LiAgFeO2 [C2/c] was studied in PBE+U, where its unit cell volume equals 309.6 Å³ and its number of atoms in the cell equals 20.

TaAgCu2 [Fm-3m] was studied in vdW-DF, where its unit cell volume equals 244.3 Å³ and its number of atoms in the cell equals 16.

NbW₃Al₄ [Pm] was studied in OFR2, where its unit cell volume equals 123.6 Å³ and its number of formula units Z equals 1.

Within r²SCAN, W4V2CN5 [P3m1] is found to have a unit cell volume of 115.8 Å³ and a number of atoms in the cell of 12.

K₂Pd₃S₄ [Fddd] was studied in r²SCAN, where its unit cell volume (72 atoms) equals 1693 Å³.

Within PET-MAD-S 1.6 (machine-learned potential), Sc3GaO6 [R3] is found to have a unit cell volume (hexagonal axes, 30 atoms) of 334.8 Å³ and a volume per atom of 11.16 Å³.

Li₂TaVS₄ [P6̄m2] was studied in r²SCAN, where its unit cell volume equals 122.8 Å³ and its number of atoms in the cell equals 8.

Within r2SCAN+rVV10, Re₂Se₃S [P1̄] is found to have a unit cell volume of 244.8 Å³ and a number of formula units Z of 2.